Simulation summary

HfNiH (Cmcm); r2SCAN; volume of the conventional unit cell (12 atoms) 132.4 Å³; volume per atom 11.03 Å³